DFT results

Within DFT (r2SCAN), tetragonal Sr2PtCoSi2 (P-4m2, no. 115) is found to have a volume of the conventional unit cell of 143.3 Å³, a number of atoms in the cell of 6 and a volume per atom of 23.88 Å³.

orthorhombic W2Mo (Cmcm, no. 63) was studied in PET-OMAD-S (machine-learned potential), where its unit cell volume (12 atoms) equals 186.9 Å³.

Li2PdAg2 (P4/mmm) was studied in rev-vdW-DF2, where its unit cell volume equals 147.4 Å³ and its number of formula units Z equals 2.

hexagonal ThNiAl (P-62m, no. 189) was studied in DFT (r2SCAN), where its cell volume V equals 173.7 Å³ and its number of formula units Z equals 3.

Pb3Sn2S4Se (I4mm) was studied in DFT (PBEsol), where its unit cell volume (Z = 2) equals 507.5 Å³ and its volume per atom equals 25.38 Å³.

rhombohedral In3AlP3As (R3m, no. 160) was studied in r2SCAN+D3(BJ)-ATM, where its cell volume (hexagonal axes) equals 593.9 Å³ and its number of atoms in the cell equals 24.

monoclinic Ga2Al4O9 (C2/m, no. 12) was studied in hybrid DFT (HSE06), where its unit cell volume (Z = 4) equals 580.2 Å³ and its volume per atom equals 9.670 Å³.

Within revTPSS, rhombohedral ScNbFe3Co (R3m, no. 160) is found to have a unit cell volume (hexagonal axes) of 231.7 Å³ and a number of formula units Z of 3.